First-principles data

crystal	case	theory	transition level (-/+) above E_v [eV]	transition level (-/+) below E_c [eV]
ethylene glycol (C2H6O2)	F replacing O (FO), site 4a at 0.23 0.51 0.65	HSE06	3.28	4.15